With vdW-DF2, we obtain for WGe2 (P6_222, hexagonal) a density of states N(E) averaged over approximately E_F ± 0.2 eV of 0.362 states/eV per atom.